Task: estimate the r2SCAN result for orthorhombic Al5Ru6Sc (space group #71).
Answer: stiffness coefficient c11 339 GPa, stiffness coefficient c12 151 GPa, stiffness coefficient c13 120 GPa, stiffness coefficient c22 318 GPa, stiffness coefficient c23 152 GPa and stiffness coefficient c33 345 GPa

Task: estimate the r2SCAN+rVV10 result for orthorhombic RuIBr2 (space group #38).
Answer: volume per atom 29 Å^3/atom

Task: estimate the r2SCAN result for tetragonal InPt9Hf2 (space group #123).
Answer: density of states at the Fermi energy including spin-orbit interaction 0.37 per eV per atom

Task: estimate the r2SCAN+U+rVV10 result for monoclinic MoTlLiCl6 (space group #5).
Answer: valence band effective density of states N_v at room temperature 5e+19 cm^-3, splitting between the top valence band and the next same-spin band 0.38 eV and energy spacing ΔE between the α- and β-spin valence-band tops 0.14 eV

Task: estimate the r2SCAN result for cubic Hf4CN3 (space group #221).
Answer: E_form -1.7 eV per atom

Task: estimate the r2SCAN result for tetragonal In2MgO4 (space group #91).
Answer: volume per atom 12 Å^3/atom

Task: estimate the r2SCAN result for hexagonal CuTb3SiS7 (space group #173).
Answer: dimensionless Fröhlich coupling strength for electrons 1.44, polaronic binding energy of a conduction electron 46 meV, e⁻ polaron eff. mass 0.94 m0, Fröhlich α (holes) 1.92, E_bind of the hole polaron 61 meV and m* (hole polaron) 1.7 m0

Task: estimate the HSE06 result for a (110) slab of tetragonal ZnFe (space group #123) (t_film = 10.7 Å).
Answer: net magnetic moment μ 1.4 μ_B/atom

Q: What does HSE06 give for N_i in melt-quenched amorphous GaO (atomic ratio Ga:O = 40:60) (averaged over sites) (remark: this method missed its lab check; a learned potential made the glass; often inside a band)?
A: The vertical trap level above the valence band edge for q = +1 → 0 is 4.00 eV, the vertical defect level below E_c, charge state +1 to 0 is -0.26 eV, the vertical trap level above the valence band edge for q = 0 → -1 is 4.71 eV, the vertical defect level below E_c, charge state 0 to -1 is -0.95 eV, the vertical trap level above the valence band edge for q = -2 → -3 is 4.27 eV and the vertical defect level below E_c, charge state -2 to -3 is -0.52 eV.

Q: What does r2SCAN with HSE06 band edges give for Si_i in pseudocubic Si3P4 (space group #215) (at the chemical potential limit most favorable to the defect) (remark: further charges may be stable)?
A: The formation energy in the +4 charge state with the Fermi level at the valence band maximum is -0.61 eV.

Q: What does r2SCAN give for orthorhombic Pd3CaSi2 (space group #74)?
A: The Im ε_inter at ħω = 3 eV is 7.5 and the Im ε_inter at ħω = 5 eV is 7.2.

Q: What does r2SCAN+rVV10 give for rhombohedral CrMn3S8 (space group #166)?
A: The d_NN(Mn–S) is 2.33 angstrom and the d_NN(Cr–S) is 2.36 angstrom.

Q: What does r2SCAN give for cubic TaPdBa2O6 (space group #225)?
A: The absorption cross section per unit volume of a small sphere in water from 400 to 700 nm is 6.1 μm²/μm³ and the absorption cross section per unit volume of a small sphere in water from 700 to 1350 nm is 20 μm²/μm³.

Task: estimate the r2SCAN result for orthorhombic Mn8LaP5 (space group #59).
Answer: d_NN(Mn–P) 2.26 angstrom and d_NN(La–P) 3.14 angstrom

Task: estimate the PBEsol+DMFT result for In_Rh in tetragonal RhIrLa2P2O2 (space group #115) (1 out of 4).
Answer: largest persistent d-electron local moment in the paramagnet 0.128 Bohr magnetons and highest instantaneous on-site magnetic moment of the d electrons 1.199 Bohr magnetons

Task: estimate the r2SCAN+rVV10 result for melt-quenched amorphous BPOx (B:P = 70:30) (remark: a learned potential made the glass; this method failed its lab check; its conductivities tend to be low).
Answer: Allen–Feldman thermal conductivity κ_AF at T = 600 K 0.987 W/(m K)

Task: estimate the PBEsol result for tetragonal TaP (space group #109) ((001)-plane biaxial strain: -0.8%).
Answer: volume per atom 15 Å^3/atom

Task: estimate the PBEsol result for tetragonal Na2CsAsO4 (space group #121).
Answer: frequency of the lowest Γ-point optical mode (negative values denote imaginary frequencies) 88.23 1/cm, mean high-frequency relative permittivity 2.809, n_∞ (orientational average) 1.676 and n_e − n_o 0.009

Q: What does r2SCAN give for rhombohedral PuCd2MgO6 (space group #146)?
A: The E_form is -2.1 eV per atom.

Q: What does r2SCAN+rVV10 with HSE06 band edges give for S vacancy in WS2 (space group P-6m2) (site 2g at 0 0 0.4, in the growth that favours it most) (remark: further charges may be stable)?
A: The defect formation energy with E_F halfway between the VBM and CBM is 1.92 eV.

Q: What does r2SCAN give for orthorhombic Pt6Co5W (space group #65)?
A: The Fermi-level density of states is 0.52 per eV per atom.

Q: What does r2SCAN give for monoclinic Sn2Ga4Sr (space group #15)?
A: The density of states at the Fermi energy including spin-orbit interaction is 0.23 per eV per atom.

Task: estimate the r2SCAN result for rhombohedral NpSc3Li4Se8 (space group #166).
Answer: Np-projected spin moment magnitude from a calculation with spin-orbit coupling 3.45 Bohr magnetons

Task: estimate the r2SCAN result for a (100) slab of tetragonal Zn7CdTl24Cl40 (space group #119).
Answer: surface formation energy 0.2 J m-2